Simulation summary

According to DFT (r2SCAN), CrMn2As4 [C2/m] has a local magnetic moment on Cr of 2.70 μ_B and a local magnetic moment on Mn of 3.30 μ_B.

According to DFT (r2SCAN), Ta4N5(001) surface [I4/m, No. 87] (Ta4N5 termination above Ta4N5) has an average surface stress (fxx + fyy)/2 (positive in tension) of 4.8 N/m.

At the r2SCAN+rVV10 with dielectric-dependent hybrid r2SCAN band edges level, an AlInP2(100) [zincblende (110)]/CuAlSe2(110) junction (remark: not checked against measurements) shows a barrier height for holes going from AlInP2 to CuAlSe2 of 0.11 eV and a barrier height for electrons going from CuAlSe2 to AlInP2 of -0.08 eV.

At the r2SCAN with HSE06 band edges level, Ti on the Sn site (Ti_Sn) in Sn2TiO4 [P4_2/mbc, No. 135] (in the growth that favours it most) (remark: further charges may be stable) shows a formation energy ΔEf with the Fermi level at the center of the bandgap of 1.98 eV.

At the r2SCAN+rVV10 level, RuMgBaP [P4/nmm, No. 129] shows a ratio of absorption cross-section to particle volume for a small sphere suspended in water at wavelengths of 400 to 700 nm of 25 μm²/μm³ and a ratio of absorption cross-section to particle volume for a small sphere suspended in water at wavelengths of 700 to 1350 nm of 8.5 μm²/μm³.

At the r2SCAN+rVV10 level, Y8Ge3CTe4 [R-3m, No. 166] shows a product of resistivity and electron mean free path along the least favourable axis of 220 ×10⁻¹⁶ Ω m².

According to r2SCAN+rVV10, CsTl2Br2Cl [I4/mmm] has a ΔE_hull of 46 meV/atom, a cohesive energy (E_coh) of 3.00 eV atom⁻¹, a density ρ of 5.41 g/cc and a formation energy per atom including spin-orbit coupling of -1.313 eV atom⁻¹.

At the r2SCAN + SOC level, NaAsS2 [P2_1/c, No. 14] shows an intrinsic conductivity per unit relaxation time (σ/τ) at T = 900 K of 0.00083 ×10¹⁸ per Ω m s.

At the DFT (r2SCAN) level, AgPtPdY [Pmmm, No. 47] (remark: metallic, and in good metals electrons carry most of the heat) shows a ratio of bulk to shear moduli (K/G) of 2.72, a longitudinal sound velocity of 4.14 km/s, a speed of sound (transverse waves) of 2.05 km/s, a Debye sound velocity vD of 2.30 km/s, a Debye temperature θD of 262 K and an amorphous limit of the lattice thermal conductivity of 0.67 W/mK.

According to r2SCAN+rVV10, Re3Se4Cl [P-1, No. 2] has an incompressibility of 37 GPa.

At the DFT (r2SCAN) level, ZnMg15 [P-6m2, No. 187] shows an unscreened Drude plasma frequency ħω_p of 6.28 eV, a lowest plasmon energy of 10.96 eV, a localised surface plasmon Q factor (−ε1/ε2) for 633 nm light of 3.5, a solar energy absorption of an opaque layer of 11 %, a visible light transmittance of a 10 nm film of 23 % and an energy width ΔE of the hyperbolic window of 0.00 eV.

At the DFT (r2SCAN) level, CoFeNb [Imma, No. 74] (remark: metallic, and in good metals electrons carry most of the heat) shows a ratio of bulk to shear moduli (K/G) of 2.08, a longitudinal sound velocity of 5.91 km/s, a speed of sound (transverse waves) of 3.20 km/s, a Debye sound velocity vD of 3.57 km/s, a Debye temperature θD of 447 K and an amorphous limit of the lattice thermal conductivity of 1.2 W/mK.